Compound, Space group, Method, Remark, Total spin moment per formula unit [μB]
TlTaS3, "Pnma, no. 62", r2SCAN+rVV10, -, 0.00
Rh4Co5Ni, "P-6m2, no. 187", DFT-r2SCAN, another spin order may be lower, 12.59
YFe2, "P63/mmc, no. 194", revPBE, -, 2.97
MgNiCr4O8, "F-43m, no. 216", DFT (LDA), another spin order may be lower, 12.31
NaMoClF3, "Cc, no. 9", DFT-r2SCAN, -, 0.00
BaYAuTe3, Cmcm, r2SCAN+rVV10, -, 0.00
MnNi2As, P4/mmm, DFT-r2SCAN, -, 0.34
Rh2FeIn, Fm-3m, DFT-r2SCAN, -, 4.5
RhB26N27, "Cm, no. 8", r2SCAN+rVV10, -, 0.00
Zn2MnPd2O8, "C2/m, no. 12", DFT-r2SCAN, -, 0.00
FeNiP4, Pc, DFT-r2SCAN, -, 0.00
BiSbTe2, P3m1, optB86b-vdW, -, 0.00
Ba4Nb3F23, "Cc, no. 9", DFT-r2SCAN, -, 0.00
Be3CoS4, "Pmn21, no. 31", DFT-r2SCAN, -, 0.00
Er7Ir2Po2, "Imm2, no. 44", DFT-r2SCAN, 4f moments left out, 0.00
Sr4TaO6, "I4/mcm, no. 140", DFT-r2SCAN, -, 0.00